Simulation summary

GGA-PBEsol run on SnTi₃O₈ (tin titanium oxide) (space group Cmmm, no. 65) finished: unit cell volume (Z = 2) = 259.8 Å³
PET-OMAD-S (machine-learned potential) run on HfWO5 (space group Pmc21) finished: unit cell volume (Z = 2) = 236.2 Å³
PET-OMat-S (machine-learned potential) run on NiGaF6 (space group R-3) finished: unit cell volume (hexagonal axes, 24 atoms) = 288.3 Å³
GGA-PBEsol run on Co-Pt-Ni compound Co₂Pt₅Ni₃ (space group C2/m, no. 12) finished: unit cell volume (20 atoms) = 258.0 Å³
r²SCAN run on La-Ni-Au-Ga compound LaNi₃AuGa (space group P2/m, no. 10) finished: unit cell volume = 96.12 Å³, number of atoms in the cell = 6
SevenNet-l3i5 (machine-learned potential) run on cubic cadmium sulphide (space group F4̄3m, no. 216) finished: unit cell volume (Z = 4) = 209.6 Å³, volume per atom = 26.20 Å³
SCAN run on ScCu5 (space group F-43m) finished: unit cell volume = 311.5 Å³, number of formula units Z = 4, volume per atom = 12.98 Å³
B3LYP run on wurtzite copper(I) hydride finished: unit cell volume (Z = 2) = 34.24 Å³
PET-MAD-S 1.6 (machine-learned potential) run on YP (yttrium monophosphide) (space group F4̄3m, no. 216) finished: unit cell volume = 248.6 Å³, number of atoms in the cell = 8
PET-OMat-S (machine-learned potential) run on Ni2Cu3 (space group R-3m) finished: unit cell volume (hexagonal axes, 15 atoms) = 169.1 Å³
GGA-PBEsol run on Ca6S5Se (space group C2/m) finished: unit cell volume = 547.7 Å³, number of atoms in the cell = 24
r2SCAN+rVV10 run on CdPtCl₆ (cadmium platinum chloride) (space group R3, no. 146) finished: unit cell volume (hexagonal axes, 24 atoms) = 592.1 Å³, volume per atom = 24.67 Å³